Simulation summary

BeO<sub>2</sub>Zn [Pna2<sub>1</sub>] (carriers: electrons) was studied in PBEsol, with the gap widened to HSE06's, where its optical dielectric constant ε<sub>∞</sub> with the gap opened to match HSE06 equals 3.4 and its total (electronic + ionic) dielectric constant with the gap shifted to that of HSE06 equals 8.5. alpha-silver aluminate was studied in PBEsol, with the gap widened to HSE06's, where its optical dielectric constant ε<sub>∞</sub> with the gap opened to match HSE06 equals 5.1 and its total (electronic + ionic) dielectric constant with the gap shifted to that of HSE06 equals 9.7.